r²SCAN run on MgTaNi2 [No. 123] finished: modulus of rigidity (G) = 50.3 GPa, Young's modulus = 133 GPa, Poisson ratio = 0.33, crystal density = 9.64 g/cc, modulus of hydrostatic compression = 126 GPa, universal anisotropy factor AU = 1.9
r2SCAN+rVV10 run on C12H24N2O6S2V [P1] finished: modulus of rigidity (G) = 6.5 GPa, Young's modulus = 17.0 GPa, Poisson ratio = 0.31, crystal density = 1.64 g/cc, modulus of hydrostatic compression = 12.9 GPa, universal anisotropy factor AU = 2.5
r²SCAN run on cesium oxalate [No. 14] finished: modulus of rigidity (G) = 9.4 GPa, Young's modulus = 24.8 GPa, Poisson ratio = 0.32, crystal density = 3.79 g/cc, modulus of hydrostatic compression = 23.5 GPa, universal anisotropy factor AU = 0.21
r²SCAN run on LaBS3 [Pna21] finished: modulus of rigidity (G) = 24.1 GPa, Young's modulus = 63.3 GPa, Poisson ratio = 0.31, crystal density = 3.84 g/cc, modulus of hydrostatic compression = 54.2 GPa, universal anisotropy factor AU = 1.2
r²SCAN run on Ag3SeF [No. 146] finished: modulus of rigidity (G) = 11.2 GPa, Young's modulus = 31.0 GPa, Poisson ratio = 0.38, crystal density = 6.93 g/cc, modulus of hydrostatic compression = 41.0 GPa, universal anisotropy factor AU = 1.1
r2SCAN+rVV10 run on La3SnSb [No. 65] finished: modulus of rigidity (G) = 29.9 GPa, Young's modulus = 75.8 GPa, Poisson ratio = 0.27, crystal density = 6.59 g/cc, modulus of hydrostatic compression = 53.8 GPa, universal anisotropy factor AU = 0.09
r²SCAN run on Ti2IrIn [No. 123] finished: modulus of rigidity (G) = 83.6 GPa, Young's modulus = 210 GPa, Poisson ratio = 0.25, crystal density = 9.78 g/cc, modulus of hydrostatic compression = 140 GPa, universal anisotropy factor AU = 0.22
r²SCAN run on ScMgB4 [No. 71] finished: modulus of rigidity (G) = 169 GPa, Young's modulus = 383 GPa, Poisson ratio = 0.14, crystal density = 3.17 g/cc, modulus of hydrostatic compression = 173 GPa, universal anisotropy factor AU = 0.40
r²SCAN run on BaSrYTaO6 [No. 4] finished: modulus of rigidity (G) = 75 GPa, Young's modulus = 192 GPa
r²SCAN run on NiAuZn [No. 8] finished: modulus of rigidity (G) = 50.4 GPa, Young's modulus = 137 GPa, Poisson ratio = 0.36, crystal density = 12.9 g/cc, modulus of hydrostatic compression = 157 GPa, universal anisotropy factor AU = 0.81
r2SCAN+rVV10 run on TaNiS3 [P21/m] finished: modulus of rigidity (G) = 26.6 GPa, Young's modulus = 66.5 GPa, Poisson ratio = 0.25, crystal density = 5.90 g/cc, modulus of hydrostatic compression = 35.1 GPa, universal anisotropy factor AU = 3.5
r2SCAN+U run on ZnCrTi(PO4)3 [No. 161] finished: modulus of rigidity (G) = 63.0 GPa, Young's modulus = 166 GPa, Poisson ratio = 0.32, crystal density = 3.48 g/cc, modulus of hydrostatic compression = 149 GPa, universal anisotropy factor AU = 0.16
r²SCAN run on Cu2AlSeS2 [No. 9] finished: modulus of rigidity (G) = 27.9 GPa, Young's modulus = 75.1 GPa, Poisson ratio = 0.34, crystal density = 4.31 g/cc, modulus of hydrostatic compression = 80.7 GPa, universal anisotropy factor AU = 1.0
r²SCAN run on BaCaCuO3 [No. 12] finished: modulus of rigidity (G) = 52.7 GPa, Young's modulus = 135 GPa, Poisson ratio = 0.28, crystal density = 5.48 g/cc, modulus of hydrostatic compression = 103 GPa, universal anisotropy factor AU = 0.32
r²SCAN run on Ca3YPd4 [No. 6] finished: modulus of rigidity (G) = 25 GPa, Young's modulus = 66 GPa
r²SCAN run on RhPd2 [No. 139] finished: modulus of rigidity (G) = 89.1 GPa, Young's modulus = 233 GPa, Poisson ratio = 0.31, crystal density = 11.9 g/cc, modulus of hydrostatic compression = 200 GPa, universal anisotropy factor AU = 0.52
r²SCAN run on HoSc2Fe9 [No. 166] finished: modulus of rigidity (G) = 65 GPa, Young's modulus = 164 GPa
r²SCAN run on LaHO [P4/nmm] finished: modulus of rigidity (G) = 54.0 GPa, Young's modulus = 138 GPa, Poisson ratio = 0.27, crystal density = 5.56 g/cc, modulus of hydrostatic compression = 102 GPa, universal anisotropy factor AU = 0.02
r²SCAN run on GdPd2Si2 [No. 139] finished: modulus of rigidity (G) = 59.9 GPa, Young's modulus = 157 GPa, Poisson ratio = 0.31, crystal density = 8.25 g/cc, modulus of hydrostatic compression = 137 GPa, universal anisotropy factor AU = 0.30
r²SCAN run on Ta2NbB3O12 [I41/amd] finished: modulus of rigidity (G) = 167 GPa, Young's modulus = 421 GPa
r²SCAN run on Er2Rh3Si [No. 166] finished: modulus of rigidity (G) = 62.2 GPa, Young's modulus = 165 GPa, Poisson ratio = 0.33, crystal density = 11.1 g/cc, modulus of hydrostatic compression = 160 GPa, universal anisotropy factor AU = 1.3
r2SCAN+rVV10 run on C2H14N6O6P2Zn [No. 43] finished: modulus of rigidity (G) = 10.1 GPa, Young's modulus = 27.4 GPa, Poisson ratio = 0.35, crystal density = 1.86 g/cc, modulus of hydrostatic compression = 29.8 GPa, universal anisotropy factor AU = 1.3
r2SCAN+rVV10 run on InZr2S4 [P2/m] finished: modulus of rigidity (G) = 20.3 GPa, Young's modulus = 51.7 GPa, Poisson ratio = 0.27, crystal density = 4.01 g/cc, modulus of hydrostatic compression = 35.2 GPa, universal anisotropy factor AU = 4.3
r²SCAN run on Co2RhSi2 [No. 127] finished: modulus of rigidity (G) = 106 GPa, Young's modulus = 276 GPa, Poisson ratio = 0.31, crystal density = 8.11 g/cc, modulus of hydrostatic compression = 238 GPa, universal anisotropy factor AU = 0.08
r²SCAN run on LuFe6Sn6 [P6/mmm] finished: modulus of rigidity (G) = 65 GPa, Young's modulus = 161 GPa
r2SCAN+D4 run on Y2GeI2 [No. 166] finished: modulus of rigidity (G) = 15 GPa, Young's modulus = 38 GPa
r2SCAN+U run on NdVO3 [No. 11] finished: modulus of rigidity (G) = 86 GPa, Young's modulus = 223 GPa
r²SCAN run on Rh3Zn2In2 [No. 12] finished: modulus of rigidity (G) = 47.9 GPa, Young's modulus = 127 GPa, Poisson ratio = 0.32, crystal density = 9.94 g/cc, modulus of hydrostatic compression = 101 GPa, universal anisotropy factor AU = 1.6
r2SCAN+rVV10 run on C16H17NO2S [P21] finished: modulus of rigidity (G) = 3.8 GPa, Young's modulus = 10.3 GPa, Poisson ratio = 0.35, crystal density = 1.38 g/cc, modulus of hydrostatic compression = 10.9 GPa, universal anisotropy factor AU = 0.78
GGA-PBEsol run on sodium niobate [No. 2] finished: modulus of rigidity (G) = 21 GPa, Young's modulus = 53 GPa
r²SCAN run on Co2NiGa2 [No. 63] finished: modulus of rigidity (G) = 75.3 GPa, Young's modulus = 198 GPa, Poisson ratio = 0.31, crystal density = 8.99 g/cc, modulus of hydrostatic compression = 177 GPa, universal anisotropy factor AU = 1.9
r²SCAN run on Ba4Nb6O13 [No. 139] finished: modulus of rigidity (G) = 85 GPa, Young's modulus = 216 GPa